RuTaO4 (I4_1md, #109) / r²SCAN / ΔH_f: -2.2 eV/atom
HfFeAl (Amm2) / r²SCAN / plasma energy: 1.83 eV / rms electron group velocity at E_F: 1.89 ×10⁵ m/s / ρ_0λ product: 29.8 ×10⁻¹⁶ Ω m² / plasma frequency along the direction where it is lowest: 1.18 eV / maximum plasma energy ħω_p: 2.33 eV / product of bulk resistivity and mean free path (ρ_0λ) along the optimal axis: 19.6 ×10⁻¹⁶ Ω m²
Sr2FeGaO5 (Cmc2_1, #36) / r2SCAN+U / 1D u_rms(Sr) at 298 K: 0.082 Å / 1D u_rms(Fe) at 298 K: 0.078 Å / 1D u_rms(Ga) at 298 K: 0.074 Å / 1D u_rms(O) at 298 K: 0.088 Å
In2Ti2O7 (C2/m, #12), -2% (001) biaxial strain / HSE06+BSE / ground-state direct-exciton binding energy: 0.725 eV / energy of the first bright exciton: 4.225 eV / n(589 nm) with excitonic effects: 2.159
AgSbSe(0001) surface (P-3m1, #164) / r2SCAN+rVV10 / surface energy γ: 0.2 J m⁻²
BaFePoO6 (C2) / HSE06 / calculated direct band gap: 1.90 eV / calculated E_g (with SOC): 1.78 eV
Pt9Cu3B5 (P-62m, #189) / HSE06 + SOC / undoped Seebeck coefficient at 300 K in the density-of-states scattering model: -10 uV/K / undoped Seebeck coefficient at 600 K in the density-of-states scattering model: -19 uV/K / undoped Seebeck coefficient at 900 K in the density-of-states scattering model: -25 uV/K
MnAu2Al (P6_3/mmc, #194), neutral Au antisite on the Al site (Au_{Al}), simulation box of 32 atoms / HSE06 (remark: doubtful) / total magnetization of the cell: 35.95 μB